Simulation summary

Task: estimate the PET-OMat-S (machine-learned potential) result for Hf4Al2CN [P-3m1].
Answer: cell volume V (Z = 1) 130.2 Å³

Q: What does r2SCAN+D3(BJ)-ATM give for NaTi2BiO6 [R3]?
A: The volume of the unit cell (hexagonal axes, Z = 3) is 349.0 Å³.

Task: estimate the PET-OMat-S (machine-learned potential) result for PdNiSi2 [P2_1/m].
Answer: unit-cell volume (8 atoms) 109.2 Å³

Task: estimate the rVV10 result for ErHBr2 [P6_3/mmc].
Answer: unit cell volume (8 atoms) 176.5 Å³

Q: What does rev-vdW-DF2 give for W2Pb2S5Se3 [P3m1]?
A: The unit cell volume is 262.3 Å³, the number of formula units Z is 1 and the volume per atom is 21.86 Å³.

Q: What does r²SCAN give for Am2PoO2 [I4/mmm]?
A: The conventional cell volume is 214.3 Å³ and the number of atoms in the cell is 10.

Q: What does r²SCAN give for LaPt2Al2 [P4/nmm]?
A: The volume of the conventional unit cell is 194.7 Å³, the number of atoms in the cell is 10 and the volume per atom is 19.47 Å³.

Task: estimate the MACE-MPA-0+D3(BJ) (machine-learned potential) result for ordered InOBr0.5I0.5 [P4mm].
Answer: cell volume 124.2 Å³ and number of atoms in the cell 6

Task: estimate the HSE result for fluorite-type tin dioxide.
Answer: conventional cell volume (Z = 4) 128.5 Å³

Task: estimate the GGA-PBE result for Ni3HgO4 [Pm-3n].
Answer: unit cell volume 169.9 Å³ and number of atoms in the cell 16

Q: What does PET-MAD-S 1.6 (machine-learned potential) give for Ti8Cd [I4/mmm]?
A: The cell volume (18 atoms) is 319.5 Å³ and the volume per atom is 17.75 Å³.

Q: What does GGA-PBEsol give for Hg3Cd3SeTe5 [P3m1]?
A: The unit cell volume (12 atoms) is 400.6 Å³.

Q: What does r2SCAN+rVV10 give for Ni2MnTe3 [P2_1/m]?
A: The unit cell volume (12 atoms) is 265.4 Å³.

Q: What does GGA-PBEsol give for tin nitride (Sn3N4) [I-43d]?
A: The conventional cell volume (Z = 4) is 409.6 Å³.

Task: estimate the r²SCAN result for RuCu4Al7 [R-3m].
Answer: conventional cell volume (hexagonal axes) 517.3 Å³, number of formula units Z 3 and volume per atom 14.37 Å³

Q: What does MACE-MPA-0 (machine-learned potential) give for AgAlTe2 [Cm]?
A: The cell volume (8 atoms) is 255.6 Å³ and the volume per atom is 31.95 Å³.

Q: What does r2SCAN+D3(BJ)-ATM give for C6Cl2N4S2 [P2_1/c]?
A: The volume of the conventional unit cell (28 atoms) is 430.5 Å³.

Q: What does r2SCAN+SOC give for Zr3Mo [Immm]?
A: The unit cell volume (8 atoms) is 168.7 Å³.

Task: estimate the r2SCAN+rVV10 result for Y5Te4Se4 [C2/m].
Answer: volume of the conventional unit cell 2487 Å³, number of atoms in the cell 78 and volume per atom 31.89 Å³

Task: estimate the r²SCAN result for Pt6In2N [Fm-3m].
Answer: volume of the conventional unit cell (36 atoms) 562.1 Å³

Q: What does r2SCAN+rVV10 give for BaAuSi [P6_3/mmc]?
A: The unit cell volume is 160.5 Å³ and the number of formula units Z is 2.

Q: What does r2SCAN+rVV10 give for BaHf(BO3)2 [R-3c]?
A: The unit cell volume (hexagonal axes, 60 atoms) is 769.8 Å³.

Task: estimate the GGA-PBE result for Ni6InAs [P4/mmm].
Answer: cell volume V (Z = 1) 98.48 Å³ and volume per atom 12.31 Å³

Q: What does rSCAN give for wurtzite aluminum phosphide?
A: The cell volume is 81.76 Å³, the number of formula units Z is 2 and the volume per atom is 20.44 Å³.